r2SCAN run on Cu5AuZn2 (#55) finished: DOS at the Fermi level = 0.27 per eV per atom
r2SCAN+rVV10 run on MgBi2 (#63) finished: DOS at the Fermi level = 0.46 per eV per atom
r2SCAN run on ZnGaON (#1) finished: DOS at the Fermi level = 0.021 per eV per atom
r2SCAN run on Ca2La2RhPt2 (C2/m) finished: DOS at the Fermi level = 0.60 per eV per atom
r2SCAN run on GaTi5Se8 (P1) finished: DOS at the Fermi level = 0.34 per eV per atom
r2SCAN run on Zr3RuN (#63) finished: DOS at the Fermi level = 0.82 per eV per atom
r2SCAN+rVV10 run on Y4Bi2AsTe (#10) finished: DOS at the Fermi level = 0.26 per eV per atom
r2SCAN run on Mg3Ag8 (C2/m) finished: DOS at the Fermi level = 0.28 per eV per atom